crystal	symmetry	method	remark	result
KLiTlCl3	P21/m	r²SCAN+rVV10	-	unit-cell volume (Z = 2) 349.2 Å³
NiFeV₂Ge₂	No. 115	r²SCAN	-	unit-cell volume 82.86 Å³; number of atoms in the cell 6; volume per atom 13.81 Å³
WTa₃B₃	No. 160	GGA-PBEsol	-	unit-cell volume (hexagonal axes) 266.7 Å³; number of formula units Z 3
CdZnMg₆S₈	No. 2	GGA-PBEsol	doubtful: it relaxed to a cell whose proportions differ from the given one's by over 8%	unit-cell volume 280.3 Å³; number of formula units Z 1
ScSbSe₂S	No. 6	BEEF-vdW	-	unit-cell volume 273.8 Å³; number of atoms in the cell 10; volume per atom 27.38 Å³
LiNaO₂	No. 63	GGA-PBEsol	-	unit-cell volume 177.6 Å³; number of atoms in the cell 16; volume per atom 11.10 Å³
SbAsSe4	Cm	PET-MAD-S 1.6+D3(BJ) (machine-learned potential)	-	unit-cell volume 645.1 Å³; number of atoms in the cell 24
MgHgS2	P-4m2	GGA-PBEsol	-	unit-cell volume 95.64 Å³; number of atoms in the cell 4; volume per atom 23.91 Å³